Simulation summary

- NbRuGe in P-62m: r2SCAN meta-GGA optical reflectivity R at 450 nm 56 %, optical reflectivity R at 550 nm 61 %, optical reflectivity R at 633 nm 58 %, optical reflectivity R at 650 nm 57 %
- SrLaRu2Si2 in P4mm: r2SCAN meta-GGA optical reflectivity R at 450 nm 37 %, optical reflectivity R at 550 nm 42 %, optical reflectivity R at 633 nm 43 %, optical reflectivity R at 650 nm 42 %